* Sr2AgBi [Fm-3m]: PBEsol unit cell volume (16 atoms) 496.0 Å³
* Nb2IrPdSi2 [Pmc2_1]: PBEsol unit cell volume 176.4 Å³, number of formula units Z 2